DFT results

At the HSE06 hybrid DFT level, beta2-Na2UF6 shows a heat of formation of -3.58 eV atom⁻¹. At the r2SCAN meta-GGA level, GaAl2N3 (space group Cm) (at 300 K) shows a single-grain lattice thermal conductivity κ_l (a axis, 100 nm grain) of 23 W m-1 K-1, a single-grain lattice thermal conductivity κ_l (b axis, 100 nm grain) of 51 W m-1 K-1 and a lattice thermal conductivity along the c axis within a single 100 nm grain of 25 W m-1 K-1.